Q: What does DFT-r2SCAN give for Ir-193 Moessbauer spectrometry of Ir3ErB2 (space group P6/mmm)?
A: The isomer shift (IS) at the Ir site relative to Ir metal is 0.02 mm/s.

Task: estimate the DFT-r2SCAN result for CsLi3(NO3)4 (space group R32).
Answer: Cs-site Vzz -11.8 ×10²¹ V/m², ηQ(Cs) 0.00, unsigned quadrupole coupling constant (QCC) of Cs 0.980 MHz, highest pure quadrupole resonance frequency of cesium 0.210 MHz, Li-site Vzz 0.06 ×10²¹ V/m² and ηQ(Li) 0.11

Task: estimate the DFT-r2SCAN result for LiMg2CoFeS5 (space group C2).
Answer: B0 57 GPa

Q: What does DFT-r2SCAN give for interstitial arsenic (As_{i}) diffusion in wurtzite beryllium monoxide (-1 charge state)?
A: The migration barrier in all three dimensions is 1.01 eV.

Q: What does r2SCAN with spin–orbit coupling give for AgCuAl2Se4 (space group I-42m) (remark: The undoped crystal's own electrons and holes change the coefficient by 10 μV/K or more up to 10¹⁸ per cm³ at 900 K, and the second set's often at heavier doping and lower temperature too. Those values hang on the gap, and on giving electrons and holes the same relaxation time. r2SCAN usually makes a gap too narrow. HSE06 gives these bands a gap of 1.68 eV)?
A: The intrinsic thermopower at 600 K with a scattering rate proportional to the density of states is -884 μV/K and the intrinsic thermopower at 900 K with a scattering rate proportional to the density of states is -575 μV/K.

Task: estimate the DFT-PBEsol result for ZnLa2Si (space group Amm2).
Answer: wavenumber of the lowest-lying optical phonon at the Brillouin zone centre (negative if imaginary) 78.73 cm-1

Q: What does DFT-r2SCAN give for TaTi (space group P21/m)?
A: The mean atoms-in-molecules (AIM) basin volume for Ti is 13.6 Å^3 and the mean atoms-in-molecules (AIM) basin volume for Ta is 21.6 Å^3.

Q: What does optB86b-vdW give for scheelite-type lutetium orthoarsenate?
A: The formation energy from the elements is -2.53 eV per atom.

Q: What does DFT-HSE06 give for neutral Vac_{N} (site 2 of 5) in V2Zr5C2N5 (space group P1) (28-atom cell) (remark: doubtful: the cells may differ in a second way, such as a distortion that only some of them made, so their differences needn't come from the stated change)?
A: The N(E) within ~0.4 eV of EF is 0.279 states/eV per atom.

Task: estimate the r2SCAN+rVV10 result for AlSbSe4 (space group C2/m) (remark: metallic, and in good metals electrons carry most of the heat).
Answer: Pugh ratio (K/G) 2.00, compressional wave velocity 3.22 km/s, S-wave velocity VS 1.76 km/s, average speed of sound 1.96 km/s, Debye temperature TD 201 K and minimum phonon thermal conductivity 0.44 W/(m K)

Q: What does DFT-PBEsol give for BeCu2Cl4 (space group I-42m)?
A: The C33 is 52.31 GPa, the C44 is 21.23 GPa, the ν_VRH is 0.319, the polycrystalline P-wave velocity is 3.892 km/s, the vt (polycrystal) is 2.005 km/s and the Debye temperature from elastic constants is 248.8 K.

Q: What does DFT-r2SCAN give for W7Ta (space group P4/mmm)?
A: The sum of the elastic compliance constants s11 and s12 at 0 K is 1.73 1/TPa, the 0 K compliance matrix element S13 is -0.63 1/TPa and the 0 K compliance matrix element S33 is 2.36 1/TPa.